Simulation summary

## C15H9BF2O3 (space group P-1, triclinic)
r2SCAN+rVV10 results
electron mass (at 8° from [01−1]): 4.0 m_e
electron mass (at 3° from a): 8.0 m_e

## KGaGeO4 (space group P31c, trigonal)
DFT (r2SCAN) results
hole mass (in the ab plane): 13 m_e
hole mass (along c): 1.9 m_e